First-principles data

* Br8 O1 Re2 (#2): HSE calculated direct band gap 0.91 eV
* TiSi2/Si(001), with interfacial N: r²SCAN γ_int 1.24 J m-2
* Cd1 Cl16 K8 Pb3 (#12): r²SCAN+rVV10 net spin moment 0.00 μB per atom
* AgFeV2O7 (P-1), at 300 K: r²SCAN+U lattice thermal conductivity along the a axis 1.7 W m-1 K-1, lattice thermal conductivity along the b axis 1.7 W m-1 K-1, LTC along the c-axis 1.6 W m-1 K-1
* Ba1 In11 Sn1 (#12): r²SCAN electric field gradient V_zz at Ba -3.58 ×10²¹ V/m², electric field gradient asymmetry η at the barium nucleus 0.97, Ba quadrupolar coupling constant C_Q (absolute value) 20.4 MHz, highest Ba NQR frequency 11.7 MHz, electric field gradient V_zz at Sn -11.6 ×10²¹ V/m², electric field gradient asymmetry η at the tin nucleus 0.54
* O12 P4 Rb1 Sm1 (#15), for T = 600 K: r²SCAN frequency below which phonons contribute 50% of κ_L in 100 nm grains 56 1/cm, frequency below which phonons contribute 90% of κ_L in 100 nm grains 579 1/cm
* Ba2 Ge1 Te5 (#8): r²SCAN+rVV10 occupied Te 5s band centre relative to the VBM -10.97 eV, number of 5p electrons per tellurium atom in filled states 4.6, occupied Te 5p band centre relative to the VBM -2.44 eV
* MgTiPt2 (P4/mmm), (103) surface: r²SCAN surface energy per unit area 1.70 J m-2
* Ga4 Ir1 Sc1 (#63): r²SCAN interband imaginary permittivity ε″ at 0.5 eV 49, interband imaginary permittivity ε″ at 0.75 eV 47, interband imaginary permittivity ε″ at 1 eV 37, interband imaginary permittivity ε″ at 1.25 eV 33, interband imaginary permittivity ε″ at 1.5 eV 31, interband imaginary permittivity ε″ at 2 eV 25
* ZnCr2Se4 (Fd-3m): r²SCAN single-crystal elastic constant C11 117 GPa, single-crystal elastic constant C12 59.4 GPa, single-crystal elastic constant C44 45.2 GPa
* Sr2TaNbF14 (Pm), +1.5% biaxial strain in the (001) plane, other dimensions held: HSE06+BSE ground-state direct-exciton binding energy 3.131 eV, E_X (lowest bright state) 5.493 eV, index of refraction at 589 nm (excitons included) 1.621
* ordered Hf0.5Ti0.5Bi2 (#97): r²SCAN+rVV10 interband imaginary permittivity ε″ at 0.5 eV 61, interband imaginary permittivity ε″ at 0.75 eV 45, interband imaginary permittivity ε″ at 1 eV 41, interband imaginary permittivity ε″ at 1.25 eV 38, interband imaginary permittivity ε″ at 1.5 eV 31, interband imaginary permittivity ε″ at 2 eV 31
* Cu1 Fe2 Ni5 (#139): r²SCAN electric field gradient V_zz at Fe -1.61 ×10²¹ V/m², electric field gradient asymmetry η at the iron nucleus 0.16, electric field gradient V_zz at Cu -1.22 ×10²¹ V/m², electric field gradient asymmetry η at the copper nucleus 0.00, Cu quadrupolar coupling constant C_Q (absolute value) 6.46 MHz, highest Cu NQR frequency 3.23 MHz
* ordered Al0.75In0.25Se (#221), uniaxial [110] strain of +1.6%, laterally clamped: PET-MAD-S 1.6 (machine-learned potential) (remark: without LO-TO splitting) maximum zone-center phonon frequency (no LO-TO splitting) 190 1/cm
* thallium bismuth telluride (TlBiTe2) (#166), holes: HSE06 with spin–orbit coupling S at carrier concentration 1e+18 cm⁻³ and T = 600 K 25 μV K⁻¹, S at carrier concentration 1e+19 cm⁻³ and T = 600 K 125 μV K⁻¹, S at carrier concentration 1e+20 cm⁻³ and T = 600 K 140 μV K⁻¹, S at carrier concentration 1e+21 cm⁻³ and T = 600 K 74 μV K⁻¹
* In2 P4 Sn1 Zn1 (#82), temperature: 300, grain: 1000: r²SCAN+rVV10 lattice contribution to the thermal conductivity at 300 K, maximized over direction (Boltzmann equation, r2SCAN functional) 41.55 W m-1 K-1, r2SCAN-BTE orientationally averaged lattice thermal conductivity at 300 K in the isotopically pure limit 43.09 W m-1 K-1, r2SCAN BTE 4ph share of heat-carrying phonon scattering at T = 300 K 21.1 %, mean free path above which phonons carry half of the heat at 300 K (Boltzmann transport, r²SCAN) 512.2 nm, lattice thermal conductivity along the a axis at 300 K from the Boltzmann transport equation with r2SCAN 41.55 W m-1 K-1, κ_ph(300 K) parallel to b from the Peierls–Boltzmann equation at the r²SCAN level 41.55 W m-1 K-1
* cubic scandium oxide (#206), H interstitial complexed with N substituting for O: r²SCAN binding energy (positive if bound) for N_O•• + H_i• ⇌ (N_O–H_i)••• -0.30 eV, binding energy (positive if bound) for N_O′ + H_i• ⇌ (N_O–H_i)× 1.53 eV, binding energy (positive if bound) for N_O′ + H_i′ ⇌ (N_O–H_i)′′ -0.18 eV
* S1 Se3 Sn1 Zn2 (#8): M06-SX mean atomic volume 24.6 A^3/atom
* Br2 Cs1 In1(001) surface (#15), thickness t = 10.0 Å: GGA-PBEsol surface energy per unit area 0.07 J m-2
* C4H20Cl6Ir2O6 (#2), biaxially strained by +1.6% in the (001) plane: rVV10 (remark: doubtful) directionally averaged hole effective mass (harmonic mean) 7.928 mₑ
* Cs1 F6 Fe3 O6 Se2 (#164), for T = 300 K: r²SCAN+U 50% quantile of the κ_L-weighted phonon frequency distribution 77 1/cm, 90% quantile of the κ_L-weighted phonon frequency distribution 233 1/cm
* indium vanadate-III, Cl substituting for O, 8f site at (0, 0.25, 0.05), most favorable growth conditions for the defect: r²SCAN with HSE06 band edges (remark: further charges may be stable) energy of formation for net charge +1 with the electron chemical potential at the VBM -1.47 eV, energy of formation for net charge 0 with the electron chemical potential at the VBM 1.60 eV
* Mg3 Mn2 Mo7 N14 O1 Zn3 (#156): r²SCAN (remark: without scattering by electrons or spins) r2SCAN-BTE orientationally averaged lattice thermal conductivity at 300 K in the isotopically pure limit 17.82 W m-1 K-1
* As1 O4 Ta1 (#30): GGA-PBEsol calculated E_gap 2.70 eV
* ordered Zr0.5Ti0.5O2 (#13), N substituting for O, at (x, y, z) = (0.26, 0.44, 0.99), Wyckoff 4g: r²SCAN with HSE06 band edges (remark: further charges may be stable) trap level E_t − E_v (−1/+3) 1.88 eV, trap depth E_c − E_t (−1/+3) 2.86 eV
* V2MoMn3B4 (Amm2): r²SCAN V 3d partial density of states at the Fermi level per eV per V atom 0.67, Mo 4d partial density of states at the Fermi level per eV per Mo atom 0.43, Mn 3d partial density of states at the Fermi level per eV per Mn atom 0.54, B 2p partial density of states at the Fermi level per eV per B atom 0.085
* hafnium oxide (HfO2), H hopping between interstitial positions, polar orthorhombic, 1- charge state: r²SCAN (remark: this method missed its lab check) migration energy barrier in the [1 0 0] direction 0.77 eV
* Ba1 Cd1 O1 Se1 (#186): r²SCAN+D4 lowest zone-center optical phonon frequency (negative if imaginary) 43.40 1/cm, mean high-frequency relative permittivity 4.950, directionally averaged long-wavelength refractive index 2.225, birefringence (n_e − n_o) -0.217
* La6Ni3Zn (P21/m): r²SCAN La 5d partial density of states at the Fermi level per eV per La atom 1.06, La 4f partial density of states at the Fermi level per eV per La atom 0.10, Ni 3d partial density of states at the Fermi level per eV per Ni atom 0.31, Zn 3d partial density of states at the Fermi level per eV per Zn atom 0.012
* Ba2 Mg1 O6 Te1 (#225): r²SCAN with spin–orbit coupling Δ_SO 0.018 eV, valence-band spin splitting 0.00 meV, spin-splitting coefficient α_VB 0.00 eV Å, spin splitting of the conduction band 0.00 meV, CB spin-splitting coefficient α 0.00 eV Å
* Er1 Se2 Tl1 (#166): r²SCAN+rVV10 shear modulus of elasticity 28.1 GPa, elastic modulus (E) 70.4 GPa, Poisson's coefficient ν 0.25, calculated density 7.88 g/cc, bulk modulus under hydrostatic loading 47.7 GPa, Ranganathan–Ostoja-Starzewski anisotropy index 0.77; vs measured: Er1 Se2 Tl1 (monoclinic): density 7.56 g/cm³ (X-ray)
* Al2 Ga1 In2 Sb5 (#119): PET-OMAD-S+D3(BJ) (machine-learned potential) formation energy from the elements -0.01 eV/atom